DFT results

gallium(III) arsenate (space group No. 20)
functional: DFT (PBEsol)
heat of formation: -1.52 eV per atom
lab value: GaAsO4 (P3121): formation enthalpy -240.6 kcal/mol (298 K)

Ag$_{2}$NiSn (space group No. 123)
functional: MS-B86bl
heat of formation: 0.04 eV per atom

ordered BeTe$_{0.5}$Se$_{0.5}$ (space group No. 122)
functional: r2SCAN meta-GGA
heat of formation: -0.67 eV per atom

Ni2MgSb (space group Fm-3m)
functional: HSE06 hybrid DFT
heat of formation: -0.35 eV per atom

double perovskite Ba$_{2}$NiMoO$_{6}$ (space group No. 225)
functional: r2SCAN+U
heat of formation: -2.49 eV per atom

ordered Ga$_{0.375}$Al$_{0.625}$ (space group No. 65)
functional: DFT-LDA
heat of formation: 0.03 eV per atom

ScPd$_{6}$Pb$_{2}$ (space group No. 189)
functional: r2SCAN+rVV10
heat of formation: -0.46 eV per atom

MnMoN$_{2}$ (space group No. 57)
functional: r2SCAN meta-GGA
heat of formation: -0.64 eV per atom

CsInS2 (space group I-4m2)
functional: r2SCAN meta-GGA
heat of formation: -1.14 eV per atom

Ti$_{2}$NbRe (space group No. 216)
functional: r2SCAN meta-GGA
heat of formation: -0.24 eV per atom

CdSb-type zinc monoantimonide
functional: SCAN
heat of formation: -0.02 eV per atom
lab value: formation enthalpy -14.6 kJ/mol

YSiGe (space group No. 191), m/n superlattice, m = 3, n = 3
functional: r2SCAN+D3(BJ)+SOC
heat of formation: -0.54 eV per atom

Ag3VO4 (space group C2/c)
functional: HSEsol
heat of formation: -1.15 eV per atom

Tl$_{2}$CeP$_{2}$S$_{7}$ (space group No. 14)
functional: SCAN
heat of formation: -0.89 eV per atom

Y2Nb2Ge2C (space group I4/mmm)
functional: r2SCAN meta-GGA
heat of formation: -0.73 eV per atom

V$_{2}$MoSe$_{6}$ (space group No. 194)
functional: r2SCAN+rVV10
heat of formation: -0.81 eV per atom

MgBe$_{15}$Sn$_{16}$P$_{32}$ (space group No. 81)
functional: r2SCAN meta-GGA
heat of formation: -0.29 eV per atom

Cs$_{2}$AuPO$_{4}$ (space group No. 12)
functional: r2SCAN meta-GGA
heat of formation: -1.96 eV per atom

GdCd4O(BO3)3 (space group Cm)
functional: optB88-vdW
heat of formation: -2.21 eV per atom

C24H36F3NO2 (space group P1)
functional: r2SCAN+rVV10
heat of formation: -0.27 eV per atom

GaV4S8 (space group F-43m)
functional: DFT (PBEsol)
heat of formation: -1.00 eV per atom

Tl3LaSb2Te6 (space group C2/m)
functional: r2SCAN+rVV10
heat of formation: -0.59 eV per atom

Al$_{7}$P$_{2}$As$_{3}$Sb$_{2}$ (space group No. 160)
functional: HSE06 hybrid DFT
heat of formation: -0.51 eV per atom

rhombohedral TlBa₃US₆ (space group R3̄c)
functional: r2SCAN+rVV10
heat of formation: -1.99 eV per atom

BEL (space group No. 15)
functional: r2SCAN meta-GGA
heat of formation: -3.36 eV per atom

LaNdAl2O6 (space group R32)
functional: r2SCAN meta-GGA
heat of formation: -3.59 eV per atom

La2Zr3Ge4 (space group P21/c)
functional: r2SCAN meta-GGA
heat of formation: -0.94 eV per atom

Cs$_{2}$NaTlCl$_{4}$ (space group No. 10)
functional: r2SCAN+rVV10
heat of formation: -1.94 eV per atom

copper(II) oxysulfate (space group No. 12)
functional: MS2
heat of formation: -0.98 eV per atom
lab value: formation enthalpy -1.213 eV/atom (single crystal, 298 K)

HfNiAuAl (space group No. 164)
functional: r2SCAN meta-GGA
heat of formation: -0.61 eV per atom

P$_{2}$Te$_{2}$S (space group No. 166)
functional: HSE06+D3
heat of formation: 0.13 eV per atom

Sb2TeS5 (space group Cmcm)
functional: r2SCAN+rVV10
heat of formation: -0.08 eV per atom